Simulation summary

With r2SCAN with HSE06 band edges, we obtain for a zinc monovacancy in AgZnGaS₃ (Cm, No. 8) (Δμ at the growth limit of lowest defect ΔH_f) (remark: further charges may be stable) a formation energy with Fermi level at valence band top (charge -1) of 1.77 eV and a formation energy with Fermi level at valence band top (charge -2) of 2.64 eV.
With r2SCAN with HSE06 band edges, we obtain for nitrogen replacing selenium in LaCuOSe (P4/nmm, No. 129) (Δμ at the growth limit of lowest defect ΔH_f) a formation energy with Fermi level at valence band top (charge +1) of 3.75 eV, a formation energy with Fermi level at valence band top (charge 0) of 3.69 eV and a formation energy with Fermi level at valence band top (charge -1) of 4.57 eV.
Calculations on aluminum replacing beryllium in Zn₃BeSe₄ (P4̄3m, No. 215) (Δμ at the growth limit of lowest defect ΔH_f) with r2SCAN with HSE06 band edges yield a formation energy with Fermi level at valence band top (charge +1) of -1.63 eV, a formation energy with Fermi level at valence band top (charge 0) of 1.33 eV and a formation energy with Fermi level at valence band top (charge -1) of 4.66 eV.
Calculations on lithium replacing calcium in CaSc₂O₄ (Cmcm, No. 63) (Δμ at the growth limit of lowest defect ΔH_f) with r2SCAN with HSE06 band edges yield a formation energy with Fermi level at valence band top (charge +1) of 1.33 eV, a formation energy with Fermi level at valence band top (charge 0) of 2.00 eV and a formation energy with Fermi level at valence band top (charge -1) of 2.89 eV.